First-principles data

crystal; space group; method; r2SCAN E_ads(CH4, molecular) [eV]
Zn3GaO4(112); I-42m; r2SCAN; -0.08